DFT results

Task: estimate the PET-MAD-S 1.6+D3(BJ) (machine-learned potential) result for C2F4 (P21/c).
Answer: unit cell volume (12 atoms) 142.4 Å³

Task: estimate the r2SCAN meta-GGA result for Ni16Mn6As7 (Fm-3m).
Answer: unit cell volume 1429 Å³ and number of atoms in the cell 116

Task: estimate the r2SCAN meta-GGA result for Cd4Pd13La6 (Im-3m).
Answer: unit cell volume 969.2 Å³ and number of formula units Z 2

Q: What does DFT (PBEsol) give for ScNi2Zn (Immm)?
A: The unit cell volume is 105.2 Å³ and the number of formula units Z is 2.

Task: estimate the r2SCAN meta-GGA result for LaMn2SiC (Cmcm).
Answer: unit cell volume 320.0 Å³ and number of atoms in the cell 20

Task: estimate the LC-ωPBE+SOC result for Pb4MgS4Se (C2/m).
Answer: unit cell volume 501.8 Å³ and number of atoms in the cell 20

Task: estimate the r2SCAN meta-GGA result for Hg2Cd3SSe4 (Imm2).
Answer: unit cell volume (20 atoms) 567.6 Å³

Q: What does MACE-MPA-0 (machine-learned potential) give for SnGe2SiO8 (Pmmn)?
A: The unit cell volume (24 atoms) is 239.5 Å³ and the volume per atom is 9.980 Å³.

Q: What does r2SCAN meta-GGA give for Cu3Rh4O8 (R-3m)?
A: The unit cell volume (hexagonal axes) is 561.1 Å³ and the number of atoms in the cell is 45.

Q: What does B1WC give for RbK2LuBr6 (R3)?
A: The unit cell volume (hexagonal axes, 30 atoms) is 1159 Å³.

Task: estimate the r2SCAN+rVV10 result for Cs3Ag3Sb2 (R-3m).
Answer: unit cell volume (hexagonal axes) 869.0 Å³ and number of atoms in the cell 24

Task: estimate the r2SCAN+U result for MoGa2O6 (P42/mnm).
Answer: unit cell volume (18 atoms) 185.8 Å³ and volume per atom 10.32 Å³

Task: estimate the DFT (PBEsol) result for ThYP2 (P4/mmm).
Answer: unit cell volume 93.64 Å³, number of formula units Z 1 and volume per atom 23.41 Å³

Q: What does r2SCAN+U give for Mn7V(PO4)12 (P1)?
A: The unit cell volume is 776.6 Å³, the number of atoms in the cell is 68 and the volume per atom is 11.42 Å³.

Task: estimate the r2SCAN meta-GGA result for ZnCaO2 (Pmmn).
Answer: unit cell volume 93.90 Å³, number of atoms in the cell 8 and volume per atom 11.74 Å³

Task: estimate the DFT (PBE) result for AlGa3As4 (Pmm2).
Answer: unit cell volume 191.1 Å³, number of atoms in the cell 8 and volume per atom 23.89 Å³

Q: What does r2SCAN meta-GGA give for orthorhombic BaSi2 (Pnma)?
A: The unit cell volume is 707.8 Å³, the number of formula units Z is 8 and the volume per atom is 29.49 Å³.

Q: What does r2SCAN meta-GGA give for Os2B3 (P63/mmc)?
A: The unit cell volume is 95.59 Å³ and the number of atoms in the cell is 10.

Q: What does r2SCAN meta-GGA give for CdPrCsTe3 (Cmcm)?
A: The unit cell volume (Z = 4) is 967.2 Å³.

Q: What does RPBE give for zinc-blende SiGe (F-43m)?
A: The unit cell volume is 180.6 Å³ and the number of formula units Z is 4.

Task: estimate the r2SCAN meta-GGA result for RePtTi2 (P4/mmm).
Answer: unit cell volume (Z = 1) 60.69 Å³ and volume per atom 15.17 Å³

Q: What does rVV10 give for Pt2SSe2Te (P21)?
A: The unit cell volume is 296.9 Å³ and the number of formula units Z is 2.

Task: estimate the r2SCAN+rVV10 result for Ag2PoBr8 (C2/m).
Answer: unit cell volume (Z = 2) 735.2 Å³ and volume per atom 33.42 Å³

Q: What does r2SCAN meta-GGA give for Rb2NbF4 (Fmmm)?
A: The unit cell volume is 513.9 Å³ and the number of atoms in the cell is 28.